Calculated properties

crystal	space group	functional	result
CaNiGa6	P4/mmm	r2SCAN	convex hull distance ΔE_hull 3 meV atom⁻¹; cohesive energy of the solid 3.37 eV/atom; electronic DOS g(EF) 0.25 per eV per atom; bare electronic specific heat coefficient γ 4.64 mJ/(mol K²); D_calc 6.09 g/cc
Al13 Ru4	C2/m, no. 12	r2SCAN	convex hull distance ΔE_hull 0.0 meV atom⁻¹; cohesive energy of the solid 4.80 eV/atom; electronic DOS g(EF) 0.26 per eV per atom; bare electronic specific heat coefficient γ 10.5 mJ/(mol K²); D_calc 4.87 g/cc
Al12 La1 Pd6	R3̄m, no. 166	r2SCAN	convex hull distance ΔE_hull 99 meV atom⁻¹; cohesive energy of the solid 4.42 eV/atom; electronic DOS g(EF) 0.32 per eV per atom; bare electronic specific heat coefficient γ 14.2 mJ/(mol K²); D_calc 5.65 g/cc
Nb1 V4 W3	Pmmm, no. 47	r2SCAN	convex hull distance ΔE_hull 51 meV atom⁻¹; cohesive energy of the solid 6.17 eV/atom; electronic DOS g(EF) 1.09 per eV per atom; bare electronic specific heat coefficient γ 20.48 mJ/(mol K²); D_calc 11.97 g/cc; spin-orbit-corrected formation energy per atom -0.033 eV/atom